Computed values

| compound | functional | valence band discontinuity ΔEv (positive if higher in GeO2) [eV] | conduction band discontinuity ΔEc (positive if higher in GeO2) [eV] |
|---|---|---|---|
| tetragonal GeO2 (110)/monoclinic Ga4GeO8 (001) heterojunction | r²SCAN+rVV10 with HSE06 band edges | 0.459 | -0.0391 |